Formula	Space group	Case	Method	Remark	Result
Mg3Pd2Sn	Cmmm, #65	-	r²SCAN	-	average QTAIM atomic volume of Mg 6.2 Å³; average QTAIM atomic volume of Pd 28.6 Å³; average QTAIM atomic volume of Sn 30.5 Å³
β-Li3TaO4	-	W_Ta	HSE	-	transition level ε(+1/0) measured from the VBM 4.17 eV; transition level ε(+1/0) measured down from the CBM 2.04 eV; transition level ε(0/-1) measured from the VBM 4.82 eV; transition level ε(0/-1) measured down from the CBM 1.39 eV; transition level ε(-1/-2) measured from the VBM 5.12 eV; transition level ε(-1/-2) measured down from the CBM 1.09 eV
TiAuSi	Pnma, #62	-	r²SCAN	-	Ti 3d projected DOS at the Fermi level (states/eV per Ti atom) 1.43; Au 5d projected DOS at the Fermi level (states/eV per Au atom) 0.12; Si 3p projected DOS at the Fermi level (states/eV per Si atom) 0.11
LaMg4Ni	Pmma, #51	-	r²SCAN	-	rigidity modulus 17.9 GPa; Young's modulus of elasticity 47.6 GPa; Poisson's ratio 0.33; mass density 3.58 g cm⁻³; inverse volume compressibility 47.0 GPa; universal anisotropy index (5G_V/GR + KV/KR − 6) 7.2
Na2Mg2IO6	C2/m, #12	-	r²SCAN	-	enthalpy of formation -1.7 eV per atom
La2InGe	Fm-3m, #225	-	HSE	-	average DOS within approximately ±0.2 eV of the Fermi level 0.638 states/eV per atom; mean carrier speed at the Fermi energy 5.114 10⁵ m/s
Ca2Rh2Zn	Immm, #71	-	BLYP	-	enthalpy of formation -0.7 eV per atom
SbSiSe	P4/nmm, #129	-	DFT-LDA	doubtful: it includes the strain energy of another functional's geometry	enthalpy of formation 0.2 eV per atom
Sc4GeTe3(101) surface	I4/mmm, #139	terminated by Te over Sc and, on the other side, terminated by ScTe over Te	r²SCAN	-	mean specific surface energy 0.63 J/m²; isotropic part of the mean tensile surface stress 1.2 N/m
Sr3LaBi3	P213, #198	-	r²SCAN+rVV10	-	magnitude of e²qQ/h at the Bi site 164 MHz; maximum bismuth nuclear quadrupole resonance (NQR) frequency 27.3 MHz
Zn4STe3	I-42m, #121	-	GGA-PBEsol	doubtful	average high-frequency dielectric constant 8.435; long-wavelength refractive index n∞ averaged over polarisation directions 2.904
hafnium(10-11) (P63/mmc)/barium titanate (010) (Amm2) stack	-	-	r²SCAN+rVV10	this method failed a lab check: work of separation	work of separation W_sep 2.68 J/m²
SrPdSi	P213, #198	-	r²SCAN	-	rigidity modulus 25 GPa; Young's modulus of elasticity 68 GPa
MgCo2(PO4)2	C2/c, #15	-	r²SCAN+U	-	enthalpy of formation -2.3 eV per atom
CaP2O6	Cc, #9	N_O, site 4a at 0.11 0.1 0.54	r²SCAN with HSE06 band edges	-	transition level ε(+1/0) measured down from the CBM 7.18 eV; transition level ε(0/-1) measured from the VBM 2.66 eV; transition level ε(0/-1) measured down from the CBM 5.03 eV
Ba2SrFeO6	I4/m, #87	-	r²SCAN	-	average DOS within approximately ±0.2 eV of the Fermi level 0.453 states/eV per atom; electron spin polarization in an energy window around EF -99.97 %; highest spin moment of any atom 2.495 μ_B